Formula	Space group	Method	Result
monoclinic O6PdV2	C2/c, #15	HSE06	unit cell volume 511.6 Å³; number of formula units Z 4
trigonal AlAsCW	P3m1, #156	PET-OMAD-S (machine-learned potential)	unit cell volume 64.23 Å³; number of formula units Z 1
Hf2Zr2S5O	Cm	r2SCAN	unit cell volume 375.2 Å³; number of formula units Z 2
trigonal B36N36Ni	P3m1, #156	r2SCAN+rVV10	unit cell volume 651.9 Å³; number of atoms in the cell 73
tetragonal Fe5GeNi6	P4/mmm, #123	r2SCAN	unit cell volume (Z = 1) 135.8 Å³
hexagonal Mo3RbSe3	P6_3/m, #176	r2SCAN	unit cell volume (14 atoms) 345.5 Å³
rhombohedral HfN8Si5	R-3m, #166	GFN1-xTB (tight binding)	unit cell volume (hexagonal axes) 395.4 Å³; number of formula units Z 3
hexagonal In2Sn5V3	P6/mmm, #191	r2SCAN	unit cell volume (Z = 1) 274.2 Å³; volume per atom 27.42 Å³
Mo2SbS2	P21/m	PBE	unit cell volume (Z = 2) 192.7 Å³; volume per atom 19.27 Å³
B1 CTi	-	GFN1-xTB (tight binding)	unit cell volume (8 atoms) 78.38 Å³
Hf2Fe12P7	P-6	r2SCAN	unit cell volume 243.6 Å³; number of atoms in the cell 21
Y3InGaN5	R3m	LDA	unit cell volume (hexagonal axes, Z = 3) 378.6 Å³